Calculated properties

* AuCsHgSe₂ (Cmme, no. 67): evGW@r²SCAN calculated energy gap 2.5 eV
* AlCNSi (P3m1, no. 156): an optimally tuned hybrid calculated energy gap 4.9 eV
* B₆Si (R3̄m, no. 166): HISS (remark: doubtful) calculated energy gap 0.4 eV [measured: B6Si (Pnnm): band gap 0.5 eV (approximate)]
* ScAlO3 (Pna21): DD-r²SCANH calculated energy gap 7.8 eV
* F₈Hg₂Zn (P1̄, no. 2): DFT-HSE06 calculated energy gap 1.6 eV
* BeO₄Y₂ (Fddd, no. 70): DFT-r2SCAN calculated energy gap 4.0 eV
* LaNiSi₂ (R3̄m, no. 166): LDA (VWN) calculated energy gap 0.0 eV
* MoS₂Se₄W₂ (P3m1, no. 156): MN12-SX calculated energy gap 1.1 eV
* Cs₂GeSe₃ (C2/m, no. 12): r²SCAN+rVV10 calculated energy gap 2.0 eV
* beta-protactinium trihydride: DFT-HSE06 calculated energy gap 0.0 eV
* Ta2Be (I4/mcm): DFT-r2SCAN calculated energy gap 0.0 eV
* CsFeMoO₅ (Pnma, no. 62): DFT-HSE06 calculated energy gap 4.2 eV
* As₄BeCdSn₂ (I4̄2m, no. 121): DFT-HSE06 calculated energy gap 0.7 eV
* 2H-tungsten diselenide, +4.5% shear strain between [11-20] and [0001]: DFT (LDA) calculated energy gap 1.0 eV [measured: WSe2 (P63/mmc): band gap 1.2 eV (n-type)]
* CrMg₂N₄Ti (P2/m, no. 10): DFT-HSE06 calculated energy gap 0.0 eV
* AgF₆GaNi (P3̄1c, no. 163): DFT-HSE06 calculated energy gap 4.3 eV
* Na2Rh (Fm-3m): WC+SOC calculated energy gap 0.0 eV
* Ca₄S₃Se (P4/mmm, no. 123): DFT-HSE06 calculated energy gap 3.2 eV
* BaBrHO (P6₃mc, no. 186), on the lattice of SrHOBr: DFT (LDA) calculated energy gap 4.5 eV
* PbPu(HF2)2F4 (C2/m): DFT-HSE06 calculated energy gap 3.3 eV
* Mo₃Se₆TaTe₂ (P2/m, no. 10): DFT-HSE06 calculated energy gap 0.0 eV
* Zr6As2N (C2/m): DFT-r2SCAN calculated energy gap 0.0 eV
* dimolybdenum trisulfide (Mo₂S₃) (P2₁/m, no. 11): optB86b-vdW calculated energy gap 0.0 eV
* CsCePdTe3 (Cmcm): DFT-HSE06 calculated energy gap 0.0 eV
* Hg4CdSe2Te3 (Imm2), +1% biaxial strain in the (010) plane: r²SCAN+SOC (remark: doubtful: so small a gap may close between the k-points) calculated energy gap 0.0 eV
* F₆NaRhTl₂ (Fm3̄m, no. 225): DFT-HSE06 calculated energy gap 4.0 eV
* PdAu6Sn (Amm2): DFT-HSE06 calculated energy gap 0.0 eV
* C₂H₈ClNOGe (P1̄, no. 2), at 4.5 GPa: r²SCAN+D3(BJ) calculated energy gap 4.5 eV
* C₄H₇BrINO₂ (Cc, no. 9): DFT-HSE06 calculated energy gap 3.7 eV
* Cl₆NaO₂Tc₂ (Immm, no. 71): r²SCAN+rVV10 calculated energy gap 0.0 eV
* SmZrF7 (P21): GW (G₀W₀@r²SCAN) (remark: 4f levels left out) calculated energy gap 11.0 eV
* As₂Ca₄Ga₂Te₃ (R3̄m, no. 166): DFT-HSE06 calculated energy gap 0.4 eV